Calculated properties

WMo2Al in No. 225, Hg_Al, 25% Hg doping by GGA-PBEsol -> density of states within about 0.4 eV of the Fermi energy 0.786 states/eV per atom
TaNbPt in No. 69 by SevenNet-l3i5 (machine-learned potential) (remark: doubtful: it relaxed to a cell whose proportions differ from the given one's by over 8%) -> formation energy from the elements -0.40 eV per atom
P in place of Si at the interface of NiSi(001) on Si(001), 1.12×10¹⁴ per cm² by r²SCAN (remark: an idealized interface; this method failed its lab check) -> electron Schottky barrier height 0.53 eV, Schottky barrier height for holes 0.25 eV
SrCuH2F8 in No. 2 by HSE -> calculated band gap 2.47 eV
Nb5Ga in No. 65 by r²SCAN -> density of electronic states at εF 0.85 per eV per atom
film of SnS2(0001) (P-3m1) on Ca2SnO4(010) (Pbam) by r2SCAN+rVV10 -> work of separation per unit area 0.485 J/m2, minimum interfacial distance 2.90 Å, interface dipole barrier 1.08 eV
BaAgBSe3 in No. 12 by r2SCAN+rVV10 -> average Ag Bader charge 0.24 e, average Ba Bader charge 1.50 e, average B Bader charge 0.88 e, average Se Bader charge -0.87 e
SrZn2Al2 in No. 139 by r²SCAN -> zz component of the Sr electric-field-gradient tensor in its principal axis system 2.51 ×10²¹ V/m², η of the EFG at Sr 0.00, magnitude of e²qQ/h at the Sr site 18.5 MHz, max. NQR freq. (Sr) 3.08 MHz, zz component of the Zn electric-field-gradient tensor in its principal axis system -1.16 ×10²¹ V/m², η of the EFG at Zn 0.00
TiWSSe3 in P3m1 by r2SCAN+D3(BJ) -> calculated band gap 0.00 eV
SrPd4SbAs2 in No. 123 by r²SCAN -> R(450 nm) 37 %, R(550 nm) 46 %, R(633 nm) 48 %, R(650 nm) 49 %
K2Pt(CN)6 in No. 162, p-type carriers by HSE06 + SOC (remark: The holes are so heavy that they may hop rather than move in bands, which the calculation assumes) -> S at carrier concentration 1e+18 cm⁻³ and T = 600 K 758 μV/K, S at carrier concentration 1e+19 cm⁻³ and T = 600 K 560 μV/K, S at carrier concentration 1e+20 cm⁻³ and T = 600 K 360 μV/K, S at carrier concentration 1e+21 cm⁻³ and T = 600 K 151 μV/K
BiAs3S6 in No. 11 by r2SCAN + SOC (remark: The undoped crystal's own electrons and holes change the coefficient by 10 μV/K or more up to 10¹⁹ per cm³ at 900 K, and the second set's often at heavier doping and lower temperature too. Those values hang on the gap, and on giving electrons and holes the same relaxation time. r2SCAN usually makes a gap too narrow. HSE06 gives these bands a gap of 1.26 eV) -> Seebeck coefficient α (undoped, direction of maximum σ, T = 600 K) -402 μV/K, Seebeck coefficient α (undoped, direction of maximum σ, T = 900 K) -292 μV/K, undoped Seebeck coefficient along the second-best conducting direction at 600 K -214 μV/K, undoped Seebeck coefficient along the second-best conducting direction at 900 K -116 μV/K, S (undoped, third-best conducting axis, 600 K) 401 μV/K, S (undoped, third-best conducting axis, 900 K) 288 μV/K